Computed values

formula & symmetry & functional & electron-phonon coupling constant \\
\hline
In$_2$NiY & Cmcm & linear response in r²SCAN & 0.25 \\
Cu$_2$Y & Imma & linear response in r²SCAN & 0.50 \\
Sc$_6$O$_5$N & Pmmm & linear response in r²SCAN & 0.87 \\